{"compound": "Ba3In2P4", "space_group": "C2/c, no. 15", "system": "In-on-P antisite defect, on the 8f position with (x, y, z) = (0.12, 0.33, 0.03)", "method": "r²SCAN+rVV10 with HSE06 band edges", "remark": "further charges may be stable", "unpaired-electron count n_unp at a net charge of +4": 0.00, "unpaired-electron count n_unp at a net charge of -1": 1, "unpaired-electron count n_unp at a net charge of -2": 0.00}
{"compound": "ordered Mg0.5Hg0.5Te", "space_group": "I-42d, no. 122", "system": "Mg monovacancy", "method": "r²SCAN+rVV10 with HSE06 band edges", "remark": "further charges may be stable", "unpaired-electron count n_unp at a net charge of +2": 0.00, "unpaired-electron count n_unp at a net charge of 0": 0.00, "unpaired-electron count n_unp at a net charge of -1": 1, "unpaired-electron count n_unp at a net charge of -2": 0.00}
{"compound": "BaGe4O9", "space_group": "P321, no. 150", "system": "substitutional Fe on the Ge site, position 1a, x/a = 0, y/b = 0, z/c = 0", "method": "r²SCAN with HSE06 band edges", "remark": "further charges may be stable", "unpaired-electron count n_unp at a net charge of +1": 3, "unpaired-electron count n_unp at a net charge of -1": 5}
{"compound": "AgZn2AlTe4", "space_group": "I-42m, no. 121", "system": "Al monovacancy", "method": "r²SCAN+rVV10 with HSE06 band edges", "remark": "further charges may be stable", "unpaired-electron count n_unp at a net charge of 0": 1, "unpaired-electron count n_unp at a net charge of -1": 2, "unpaired-electron count n_unp at a net charge of -2": 1, "unpaired-electron count n_unp at a net charge of -3": 0.00}
{"compound": "SrO2", "space_group": "Pnma", "system": "interstitial H", "method": "r²SCAN with HSE06 band edges", "remark": "further charges may be stable", "unpaired-electron count n_unp at a net charge of 0": 1, "unpaired-electron count n_unp at a net charge of -1": 0.00}
{"compound": "AgZnPO4", "space_group": "P21", "system": "Mn on Zn's site, site 2a at 0.06 0.69 0.67", "method": "r²SCAN with HSE06 band edges", "remark": "further charges may be stable", "unpaired-electron count n_unp at a net charge of +1": 4, "unpaired-electron count n_unp at a net charge of 0": 5}
{"compound": "AgZn3GaS5", "space_group": "P1, no. 1", "system": "Ga-on-Zn antisite defect, position 1a, x/a = 0.5, y/b = 0.34, z/c = 1.0", "method": "r²SCAN with HSE06 band edges", "remark": "further charges may be stable", "unpaired-electron count n_unp at a net charge of +1": 0.00, "unpaired-electron count n_unp at a net charge of 0": 1}
{"compound": "monoclinic double perovskite Sr2CaMoO6", "system": "O monovacancy, on the 4e position, fractional coordinates 0.36, 0.23, 0.05", "method": "r²SCAN with HSE06 band edges", "remark": "further charges may be stable", "unpaired-electron count n_unp at a net charge of +2": 0.00, "unpaired-electron count n_unp at a net charge of +1": 1}
{"compound": "Hg2P2O7·2H2O", "space_group": "P-1", "system": "S on O's site, site 2i at 0.16 0.76 0.02", "method": "r²SCAN with HSE06 band edges", "remark": "further charges may be stable", "unpaired-electron count n_unp at a net charge of +1": 1, "unpaired-electron count n_unp at a net charge of 0": 0.00}
{"compound": "zircon-type YVO4", "system": "substitutional Mn on the Y site", "method": "r²SCAN with HSE06 band edges", "remark": "further charges may be stable", "unpaired-electron count n_unp at a net charge of +3": 1, "unpaired-electron count n_unp at a net charge of +1": 3, "unpaired-electron count n_unp at a net charge of 0": 4, "unpaired-electron count n_unp at a net charge of -1": 5}
{"compound": "GeSeS", "space_group": "P2_1/c, no. 14", "system": "Se monovacancy", "method": "r²SCAN+rVV10 with HSE06 band edges", "unpaired-electron count n_unp at a net charge of +2": 0.00, "unpaired-electron count n_unp at a net charge of 0": 0.00, "unpaired-electron count n_unp at a net charge of -1": 1, "unpaired-electron count n_unp at a net charge of -2": 0.00}
{"compound": "α-BeCl2", "space_group": "Ibam, no. 72", "system": "substitutional Sc on the Be site", "method": "r²SCAN+rVV10 with HSE06 band edges", "unpaired-electron count n_unp at a net charge of +1": 0.00, "unpaired-electron count n_unp at a net charge of 0": 1, "unpaired-electron count n_unp at a net charge of -1": 0.00, "unpaired-electron count n_unp at a net charge of -2": 1}
{"compound": "wurtz-kesterite Li2ZnSnSe4", "system": "Li monovacancy, position 2a, x/a = 0.25, y/b = 0.34, z/c = 0.76", "method": "r²SCAN with HSE06 band edges", "remark": "further charges may be stable", "unpaired-electron count n_unp at a net charge of 0": 1, "unpaired-electron count n_unp at a net charge of -1": 0.00}
{"compound": "Ra2SrSe3", "space_group": "P-3m1, no. 164", "system": "Ra monovacancy", "method": "r²SCAN+rVV10 with HSE06 band edges", "unpaired-electron count n_unp at a net charge of +2": 0.00, "unpaired-electron count n_unp at a net charge of -1": 1, "unpaired-electron count n_unp at a net charge of -2": 0.00}
{"compound": "Al4TiO8", "space_group": "C2/m, no. 12", "system": "Al monovacancy, lattice site 4i, frac. coords [0.46, 0, 0.29]", "method": "r²SCAN with HSE06 band edges", "unpaired-electron count n_unp at a net charge of -2": 1, "unpaired-electron count n_unp at a net charge of -3": 0.00}
{"compound": "C22H14", "space_group": "P21", "system": "H vacancy, site 2a at 0.28 0.11 0.93", "method": "r²SCAN+rVV10 with HSE06 band edges", "unpaired-electron count n_unp at a net charge of 0": 1, "unpaired-electron count n_unp at a net charge of -1": 0.00}
{"compound": "rhombohedral SbI3", "space_group": "R-3", "system": "Sb vacancy", "method": "r²SCAN+rVV10 with HSE06 band edges", "remark": "further charges may be stable", "unpaired-electron count n_unp at a net charge of +1": 0.00, "unpaired-electron count n_unp at a net charge of -2": 1, "unpaired-electron count n_unp at a net charge of -3": 0.00}
{"compound": "yavapaiite-type BaGe(PO4)2", "space_group": "C2/m, no. 12", "system": "substitutional Al on the Ge site", "method": "r²SCAN with HSE06 band edges", "remark": "further charges may be stable", "unpaired-electron count n_unp at a net charge of 0": 1, "unpaired-electron count n_unp at a net charge of -1": 0.00}
{"compound": "CaHAsO4·H2O", "space_group": "Pbcn", "system": "Si on As's site", "method": "r²SCAN+rVV10 with HSE06 band edges", "remark": "further charges may be stable", "unpaired-electron count n_unp at a net charge of 0": 1, "unpaired-electron count n_unp at a net charge of -1": 0.00}
{"compound": "orthorhombic SiP2", "space_group": "Pbam, no. 55", "system": "substitutional C on the P site, Wyck. 4h, x/a = 0.04, y/b = 0.88, z/c = 0.5", "method": "r²SCAN+rVV10 with HSE06 band edges", "unpaired-electron count n_unp at a net charge of 0": 1, "unpaired-electron count n_unp at a net charge of -1": 0.00}
{"compound": "RbNa2BO3", "space_group": "Pmmn, no. 59", "system": "B monovacancy", "method": "r²SCAN with HSE06 band edges", "remark": "further charges may be stable", "unpaired-electron count n_unp at a net charge of -1": 2, "unpaired-electron count n_unp at a net charge of -2": 1, "unpaired-electron count n_unp at a net charge of -3": 0.00}
{"compound": "rock-salt MgS", "space_group": "Fm-3m, no. 225", "system": "Mg self-interstitial", "method": "r²SCAN with HSE06 band edges", "remark": "further charges may be stable", "unpaired-electron count n_unp at a net charge of +2": 0.00, "unpaired-electron count n_unp at a net charge of +1": 1}
{"compound": "ringwoodite (Mg2SiO4)", "system": "substitutional N on the O site", "method": "r²SCAN with HSE06 band edges", "unpaired-electron count n_unp at a net charge of +1": 2, "unpaired-electron count n_unp at a net charge of 0": 1, "unpaired-electron count n_unp at a net charge of -1": 0.00}
{"compound": "C7H7NO6Sr", "space_group": "P-1, no. 2", "system": "C monovacancy, lattice site 2i, frac. coords [0.18, 0.68, 0.91]", "method": "r²SCAN+rVV10 with HSE06 band edges", "unpaired-electron count n_unp at a net charge of +1": 1, "unpaired-electron count n_unp at a net charge of 0": 0.00}
{"compound": "NaAlSiO4", "space_group": "Pca2_1, no. 29", "system": "substitutional vanadium on the Al site, position 4a, x/a = 0.22, y/b = 0.55, z/c = -0.0", "method": "r²SCAN with HSE06 band edges", "unpaired-electron count n_unp at a net charge of +2": 0.00, "unpaired-electron count n_unp at a net charge of +1": 1, "unpaired-electron count n_unp at a net charge of 0": 2, "unpaired-electron count n_unp at a net charge of -1": 3}
{"compound": "SrSnO3", "space_group": "Cmcm", "system": "interstitial O", "method": "r²SCAN with HSE06 band edges", "remark": "further charges may be stable", "unpaired-electron count n_unp at a net charge of +1": 1, "unpaired-electron count n_unp at a net charge of 0": 0.00, "unpaired-electron count n_unp at a net charge of -2": 0.00}
{"compound": "rhombohedral BaTiO3", "space_group": "R3m", "system": "O vacancy", "method": "r²SCAN with HSE06 band edges", "remark": "further charges may be stable", "unpaired-electron count n_unp at a net charge of +2": 0.00, "unpaired-electron count n_unp at a net charge of +1": 1}
{"compound": "RbYS2", "space_group": "R-3m, no. 166", "system": "Y self-interstitial", "method": "r²SCAN+rVV10 with HSE06 band edges", "remark": "further charges may be stable", "unpaired-electron count n_unp at a net charge of +3": 0.00, "unpaired-electron count n_unp at a net charge of +2": 1, "unpaired-electron count n_unp at a net charge of 0": 3}
{"compound": "Y3ScO6", "space_group": "R-3, no. 148", "system": "substitutional F on the O site, on the 18f position with (x, y, z) = (0.03, 0.21, 0.4)", "method": "r²SCAN with HSE06 band edges", "unpaired-electron count n_unp at a net charge of +1": 0.00, "unpaired-electron count n_unp at a net charge of 0": 1, "unpaired-electron count n_unp at a net charge of -1": 0.00}
{"compound": "Mg2Si2As3P", "space_group": "C2, no. 5", "system": "P monovacancy", "method": "r²SCAN with HSE06 band edges", "remark": "further charges may be stable", "unpaired-electron count n_unp at a net charge of +3": 0.00, "unpaired-electron count n_unp at a net charge of +1": 0.00, "unpaired-electron count n_unp at a net charge of 0": 1, "unpaired-electron count n_unp at a net charge of -1": 0.00}
{"compound": "Zr3O3N2", "space_group": "Cmcm, no. 63", "system": "O self-interstitial", "method": "r²SCAN with HSE06 band edges", "unpaired-electron count n_unp at a net charge of +2": 2, "unpaired-electron count n_unp at a net charge of +1": 1, "unpaired-electron count n_unp at a net charge of 0": 0.00, "unpaired-electron count n_unp at a net charge of -2": 0.00}
{"compound": "Sr3GeO5", "space_group": "P4/ncc, no. 130", "system": "Ge monovacancy", "method": "r²SCAN with HSE06 band edges", "unpaired-electron count n_unp at a net charge of +2": 2, "unpaired-electron count n_unp at a net charge of +1": 1, "unpaired-electron count n_unp at a net charge of 0": 0.00, "unpaired-electron count n_unp at a net charge of -1": 1, "unpaired-electron count n_unp at a net charge of -2": 0.00, "unpaired-electron count n_unp at a net charge of -3": 1}